NaAlSiSe4 [I222], element: Na by a learned potential, harmonic, at constant volume, on a structure that the potential relaxed and DFT didn't -> lattice specific heat Cv at 298 K (harmonic phonons, ML potential) 157.5 J/(mol K)
Ni3Pt3SnTe2 [I4mm] by a learned potential, harmonic, at constant volume, on a structure that the potential relaxed and DFT didn't -> lattice specific heat Cv at 298 K (harmonic phonons, ML potential) 216.0 J/(mol K)
SrCdSbH [P-3m1], element: Sr by PET-OMAD, harmonic, at constant volume, on a structure that the potential relaxed and DFT didn't -> lattice specific heat Cv at 298 K (harmonic phonons, ML potential) 82.8 J/(mol K)
Bf-TiB by PET-MAD, harmonic, at constant volume, on a structure that the potential relaxed and DFT didn't -> lattice specific heat Cv at 298 K (harmonic phonons, ML potential) 36.2 J/(mol K)
NaBe4P3 [Cmcm], element: Na by a learned potential, harmonic, at constant volume, on a structure that the potential relaxed and DFT didn't -> lattice specific heat Cv at 298 K (harmonic phonons, ML potential) 154.4 J/(mol K)
LuIr2B2 [Fddd] by a learned potential, harmonic, at constant volume, on a structure that the potential relaxed and DFT didn't -> lattice specific heat Cv at 298 K (harmonic phonons, ML potential) 102.5 J/(mol K)
Hf2TiGeO8 [I-4] by a learned potential, harmonic, at constant volume, on a structure that the potential relaxed and DFT didn't -> lattice specific heat Cv at 298 K (harmonic phonons, ML potential) 214 J/(mol K)
Li2RhSi3 [P63/mmc], element: Si by a learned potential, harmonic, at constant volume, on a structure that the potential relaxed and DFT didn't -> lattice specific heat Cv at 298 K (harmonic phonons, ML potential) 129.6 J/(mol K)
LiBH4 [Cc] by a learned potential, harmonic, at constant volume, on a structure that the potential relaxed and DFT didn't -> lattice specific heat Cv at 298 K (harmonic phonons, ML potential) 67.8 J/(mol K); vs experiment: LiBH4 (Pnma): heat capacity 82.6 J/(mol K) (298 K)
AgBiS2 [C2] by PET-MAD, harmonic, at constant volume, on a structure that the potential relaxed and DFT didn't -> lattice specific heat Cv at 298 K (harmonic phonons, ML potential) 95.6 J/(mol K)
LiCuIn2O4 [P-3m1], element: Li by a learned potential, harmonic, at constant volume, on a structure that the potential relaxed and DFT didn't -> lattice specific heat Cv at 298 K (harmonic phonons, ML potential) 160.0 J/(mol K)
Lu6YOs3 [P4/mmm], element: Y by a learned potential, harmonic, at constant volume, on a structure that the potential relaxed and DFT didn't -> lattice specific heat Cv at 298 K (harmonic phonons, ML potential) 243 J/(mol K)
LiLa2SbO6 [R-3] by a learned potential, harmonic, at constant volume, on a structure that the potential relaxed and DFT didn't -> lattice specific heat Cv at 298 K (harmonic phonons, ML potential) 195 J/(mol K)
Li5GaSe4 [I-42m] by a learned potential, harmonic, at constant volume, on a structure that the potential relaxed and DFT didn't -> lattice specific heat Cv at 298 K (harmonic phonons, ML potential) 220 J/(mol K)
SrCaPb [Pnma], element: Sr by a learned potential, harmonic, at constant volume, on a structure that the potential relaxed and DFT didn't -> lattice specific heat Cv at 298 K (harmonic phonons, ML potential) 72.9 J/(mol K)
MgSb2Se4 [C2/m] by a learned potential, harmonic, at constant volume, on a structure that the potential relaxed and DFT didn't -> lattice specific heat Cv at 298 K (harmonic phonons, ML potential) 167.3 J/(mol K)